DFT results

TiCuTeO5 (space group C2/m) | r²SCAN+rVV10 | ρ: 5.61 g/cm³ | signed distance to the hull of all other phases (positive above): 61 meV/atom | atomisation energy per atom: 5.06 eV/atom
Sr2ZnS3 (space group Pnma), (001) surface | r2SCAN (remark: from the mean of two faces 1.2 eV apart; about 0.6 eV less on a face of like energy) | surface EA (semi-local DFT): 2.42 eV | surface IE (semilocal DFT): 5.22 eV
Pd (111)–thortveitite-type Y2Si2O7 (111) interface | r²SCAN+rVV10 | interfacial spacing d: 1.78 Å
Fe(SeO4)F (space group P-1) | r²SCAN+U | antiferromagnetic-to-paramagnetic transition temperature: 109 K | mean-field estimate of the ordering temperature: 201 K | Curie-Weiss temperature θCW: -220 K | width of the magnon spectrum: 22 meV | maximum spin-wave velocity: 11 km s⁻¹ | minimum spin-wave velocity: 4.2 km s⁻¹
MnAt2 (space group P-3m1) | r²SCAN+rVV10 shifted to the HSE06 gap | refractive index perpendicular to the c axis at 589 nm: 2.51 | index of refraction along c at a wavelength of 589 nm: 2.42
ZrHf3N2 (space group Amm2), fixed ZrTi3N2 cell | r2SCAN | softest optical mode frequency at q = 0 (negative if unstable): -34.29 1/cm
Ti4CuNi2Pt (space group P4mm), fixed PtNi2CuAl4 cell | vdW-DF-cx | density of states N(E) averaged over approximately EF ± 0.2 eV: 1.340 states/eV per atom
Ca2TeS (space group R-3m) | r²SCAN+rVV10 | hydrostatic pressure coefficient of the energy gap: -63.8 meV/GPa | calculated slope of Eg versus the natural logarithm of volume: 3.23 eV | calculated derivative of the smallest direct gap with respect to ln V: 1.88 eV | bulk modulus: 50.6 GPa
Sc2Nd2BaO7 (space group P42/mnm), absolute temperature 600 K | r2SCAN | median mean free path of heat carriers: 22 nm | κ-weighted median phonon speed: 2.9 km s⁻¹ | median relaxation time of heat-carrying phonons: 7.6 ps
K2OHBr (space group P21/m), chlorine substitutional on oxygen (ClO), optimal growth conditions for forming the defect | r²SCAN with HSE06 band edges | E_form (EF at midgap): 2.85 eV
Ga4PdSr2Ge3 (space group P-4m2) | r2SCAN | Sr 4d PDOS at EF (states/eV/Sr atom): 0.28 | Pd 4d PDOS at EF (states/eV/Pd atom): 0.17 | Ga 4s PDOS at EF (states/eV/Ga atom): 0.088 | Ga 4p PDOS at EF (states/eV/Ga atom): 0.24 | Ge 4s PDOS at EF (states/eV/Ge atom): 0.068 | Ge 4p PDOS at EF (states/eV/Ge atom): 0.14
FeCo6Ga5 (space group Cmmm) | r2SCAN | worst-axis ρ0λ: 105 ×10⁻¹⁶ Ω m²
ZnMg2N2 (space group I4/mmm) | r2SCAN | cell volume per atom: 11.9 A^3/atom
Ga3Te (space group R-3m) | r²SCAN+rVV10 | hyperbolic bandwidth: 0.00 eV | CIELAB chroma: 2 | L*: 90 | CIE a*: 2 | color coordinate b*: 0.0 | minimum plasma energy over polarizations: 7.25 eV
NaLiUF6 (space group P42nm) | r²SCAN+U | average Na Bader charge: 0.90 e | average Li Bader charge: 0.93 e | average U Bader charge: 2.85 e | average F Bader charge: -0.78 e
CsCl-type TlLa | r2SCAN | differential Raman cross section per unit volume of the strongest line: 0 ×10⁻⁹ per cm per sr | Raman efficiency summed over all modes: 0 ×10⁻⁹ per cm per sr
CrTa3B8 (space group P6/mmm) | r²SCAN with spin–orbit coupling | anisotropy constant K: -0.41 MJ/m³ | magnetic anisotropy energy (MAE): -0.27 meV per magnetic atom
Sr2ZnO2BrCl (space group I4mm) | r²SCAN with spin–orbit coupling | r²SCAN bandgap including SOC: 2.25 eV
Pt2Ca3P4 (space group C2/m) | r2SCAN | shear modulus μ: 51.5 GPa | Young modulus: 130 GPa | Poisson's ratio ν: 0.27 | ρ: 6.03 g/cm³ | bulk modulus: 86.4 GPa | universal anisotropy factor AU: 0.75
ZnCoFe4O8 (space group F-43m) | r²SCAN+U | electron effective mass for density of states calculations: 1.5 mₑ | effective density of states at the conduction band edge at 300 K: 4.4e+19 cm^-3 | separation between the lowest conduction band and the next one of the same spin: 0.00 eV | exchange splitting between the conduction band minima of the two spin channels: 1.99 eV | effective hole mass: 2.1 mₑ | m*_DOS,h: 5.9 mₑ
PtTe2 (space group P-3m1) | Meep, on r²SCAN+D4 | polarization extinction ratio (PER) of the wire grid at 248 nm: 22.6 dB | 248 nm transmittance as a wire-grid polarizer: 44 %
P6/mmm LaZn5(0001) on P63/mmc Cd(0001) | r²SCAN+rVV10 | ideal work of separation (W_sep): 1.71 J/m2 | shortest interatomic distance across the interface: 2.71 Å | contact potential across the interface: 0.900 eV
Ca3AsN (space group Pnma), Ca vacancy, site 8d at 0.22 0.02 0.72, in the growth that favours it most | r²SCAN with HSE06 band edges (remark: further charges may be stable) | E_form (EF at midgap): 1.35 eV
AgTe2Se (space group I4/mmm) | r²SCAN+rVV10 | worst-axis ρ0λ: 15.8 ×10⁻¹⁶ Ω m²